{"formula": "BiMnO3", "sg": "Cc", "xc": "r²SCAN+U", "volume of the unit cell (20 atoms) [Å³]": 248.4}
{"formula": "hexagonal AlNiY", "sg": "P6̄2m", "xc": "r2SCAN meta-GGA", "conventional cell volume (9 atoms) [Å³]": 162.5}
{"formula": "hexagonal Ga₃RhY₂", "sg": "P6₃/mmc", "xc": "DFT (PBEsol)", "conventional cell volume [Å³]": 218.7, "number of formula units Z": 2, "volume per atom [Å³]": 18.22}
{"formula": "TiNi2As2", "sg": "P-3m1", "xc": "HSE06 hybrid DFT", "unit cell volume [Å³]": 73.71, "number of atoms in the cell": 5}
{"formula": "HgCd2S2Te", "sg": "P3m1", "xc": "DFT (PBEsol)", "conventional cell volume (12 atoms) [Å³]": 335.0}
{"formula": "orthorhombic Cr₂Bi₆O₁₅", "sg": "Ccc2", "xc": "r²SCAN+rVV10", "unit cell volume [Å³]": 1418, "number of formula units Z": 4}
{"formula": "rhombohedral LuK₃Br₆", "sg": "R3", "xc": "r²SCAN0", "unit cell volume (hexagonal axes, Z = 3) [Å³]": 1120}
{"formula": "tetragonal Pb₂Cu₅Hf₈", "sg": "P4/mmm", "xc": "r2SCAN meta-GGA", "unit cell volume [Å³]": 293.4, "number of formula units Z": 1, "volume per atom [Å³]": 19.56}
{"formula": "D022-ordered Ni₃Cr", "xc": "MEAM (force field)", "remark": "not the ground state", "conventional cell volume [Å³]": 88.92, "number of formula units Z": 2}
{"formula": "tetragonal AlAg₂Ca₃", "sg": "P4/mmm", "xc": "DFT-LDA", "conventional cell volume (Z = 1) [Å³]": 139.1}
{"formula": "rock-salt SrO", "xc": "DFT (PBEsol)", "cell volume [Å³]": 135.3, "number of atoms in the cell": 8, "volume per atom [Å³]": 16.92}
{"formula": "Cs3TaO8", "sg": "I-42m", "xc": "DFT (PBEsol)", "unit-cell volume [Å³]": 446.3, "number of atoms in the cell": 24}
{"formula": "alpha-quartz GeO2", "sg": "P3121", "xc": "rigid-ion Morse (force field)", "volume of the conventional unit cell (9 atoms) [Å³]": 149.6, "volume per atom [Å³]": 16.62}
{"formula": "Ge7C", "sg": "P-43m", "xc": "DFT (PBE)", "volume of the unit cell (Z = 1) [Å³]": 164.6}
{"formula": "MgCdO2", "sg": "R-3m", "xc": "r²SCAN+rVV10", "unit-cell volume (hexagonal axes, 12 atoms) [Å³]": 132.8, "volume per atom [Å³]": 11.07}
{"formula": "monoclinic Mn₂La₂CSi₂", "sg": "C2/m", "xc": "DFT (PBEsol)", "cell volume V (Z = 2) [Å³]": 244.4}
{"formula": "spinel Al₂CdO₄", "sg": "Fd3̄m", "xc": "r²SCAN+rVV10", "volume of the unit cell [Å³]": 583.5, "number of atoms in the cell": 56}
{"formula": "cubic AlNiCoTa", "sg": "F4̄3m", "xc": "HSE12s", "remark": "doubtful: a missing or small moment may come from starting with too little spin, or none", "volume of the conventional unit cell [Å³]": 203.6, "number of formula units Z": 4}
{"formula": "orthorhombic Ga₂Ca₂O₅", "sg": "Pbca", "xc": "HSE06 hybrid DFT", "cell volume V (72 atoms) [Å³]": 921.6}
{"formula": "monoclinic Mo₂FeMgO₈", "sg": "C2/m", "xc": "r²SCAN+U", "cell volume V [Å³]": 612.0, "number of formula units Z": 4}
{"formula": "double perovskite Ba2MnWO6", "sg": "Fm-3m", "xc": "r²SCAN+U", "unit-cell volume [Å³]": 556.0, "number of atoms in the cell": 40}
{"formula": "CrBrI2", "sg": "Ama2", "xc": "optPBE-vdW", "remark": "not the ground state", "cell volume V (Z = 4) [Å³]": 556.8}
{"formula": "monoclinic Sc₂Sr₂O₅", "sg": "C2/m", "xc": "DFT (PBEsol)", "cell volume V (18 atoms) [Å³]": 260.6, "volume per atom [Å³]": 14.48}
{"formula": "CdO", "sg": "P4/nmm", "xc": "rVV10", "unit-cell volume (Z = 2) [Å³]": 58.65}
{"formula": "trigonal B₂AsSb", "sg": "P3m1", "xc": "r2SCAN meta-GGA", "volume of the conventional unit cell [Å³]": 63.69, "number of formula units Z": 1}
{"formula": "OsRhIr6", "sg": "Fm-3m", "xc": "r2SCAN meta-GGA", "unit-cell volume (Z = 4) [Å³]": 451.5}
{"formula": "hexagonal NiTaB", "sg": "P6̄2m", "xc": "DFT (PBE)", "cell volume V (9 atoms) [Å³]": 99.90}
{"formula": "Al3Ga3As2Sb4", "sg": "C222", "xc": "DFT-LDA", "unit cell volume (Z = 2) [Å³]": 624.8, "volume per atom [Å³]": 26.03}
{"formula": "ε-InSe", "xc": "PBE+D3(BJ)", "unit cell volume (Z = 4) [Å³]": 234.6}
{"formula": "tetragonal TaHfSi₂As₂", "sg": "P4mm", "xc": "r2SCAN meta-GGA", "unit cell volume [Å³]": 100.9, "number of atoms in the cell": 6, "volume per atom [Å³]": 16.82}
{"formula": "orthorhombic PdPtSi₂", "sg": "Pmn2₁", "xc": "PET-OMat-S (machine-learned potential)", "unit cell volume [Å³]": 121.7, "number of atoms in the cell": 8, "volume per atom [Å³]": 15.21}
{"formula": "tetragonal AlMgSr₂", "sg": "P4mm", "xc": "r2SCAN meta-GGA", "unit-cell volume (Z = 1) [Å³]": 139.6, "volume per atom [Å³]": 34.91}